According to r²SCAN+rVV10, As₂S₃ (R3̄m) has a unit cell volume (hexagonal axes) of 304.5 Å³ and a number of formula units Z of 3. According to r²SCAN, Sc₂Ni₃Si₅ (Cmc2₁) has a unit cell volume (Z = 4) of 547.2 Å³ and a volume per atom of 13.68 Å³.